First-principles data

| crystal | symmetry | system | functional | electron work function [eV] |
|---|---|---|---|---|
| Cu2GeSTe3Zn | Cm, no. 8 | (10-1) facet, terminated by Cu2Zn over Te | r2SCAN+rVV10 | 5.18 |